First-principles data

Bi₄V₂O₁₁ (space group P2₁/c, monoclinic) by a test of r2SCAN+U's magnetic order (no splitting calculated) (remark: not an altermagnet) => average altermagnetic spin splitting (HSE06) 0.000 eV